Calculated properties

| Compound | Space group | Functional | Result |
|---|---|---|---|
| DyCo4B | P6/mmm | DFT (r2SCAN) | local magnetic moment on B excluding 4f moments -0.08 Bohr magnetons |
| orthorhombic Fe4 Si2 Tm1 | Pnnm, no. 58 | DFT (r2SCAN) | local magnetic moment on Tm excluding 4f moments -0.10 Bohr magnetons; local magnetic moment on Si excluding 4f moments -0.07 Bohr magnetons |